Simulation summary

We ran DFT (PBEsol) on Zr3NiIn2 intermetallic (P-3m1, No. 164) and found that its magnetic moment is 0.17 μB/formula unit.
We ran r2SCAN meta-GGA on MnNiAs (P63mc) and found that its magnetic moment is 4.1 μB/formula unit.
When gold titanium nitride (Au4Ti11N8) (R-3m, No. 166) is calculated with r2SCAN meta-GGA, the magnetic moment is 0.00 μB/formula unit.
We ran LDA+U on rubidium uranium bromide (Rb2UBr6) (Fm-3m, No. 225) and found that its magnetic moment is 2.00 μB/formula unit.
We ran r2SCAN+U on Ca3Mo2O7 (Cmc21) and found that its magnetic moment is 0.00 μB/formula unit.
When CaCu3Mn2Ru2O12 (Pn-3) is calculated with r2SCAN meta-GGA (remark: the magnetic order is undecided), the magnetic moment is 5.0 μB/formula unit.
When zirconium tantalum oxide (ZrTa2O6) (P4_2/mnm, No. 136) is calculated with HSE06 hybrid DFT, the magnetic moment is 0.00 μB/formula unit.
When lithium hexafluorostannate (R-3, No. 148) is calculated with r2SCAN+rVV10, the magnetic moment is 0.00 μB/formula unit.